First-principles data

orthorhombic LaTiO₃, +2.25% shear, axes [010] and [001] | PBEsol+DMFT | linear specific heat coefficient γ 12.765 mJ/(mol K²)
TiAl₃Ir₄Co₁₆ (space group P4̄3m) | PBEsol+DMFT | linear specific heat coefficient γ 396.2 mJ/(mol K²)
CoNiAs (space group F4̄3m) | PBEsol+DMFT | linear specific heat coefficient γ 8.334 mJ/(mol K²)
Mn6O (space group P-31m) | PBEsol+DMFT | linear specific heat coefficient γ 37.639 mJ/(mol K²)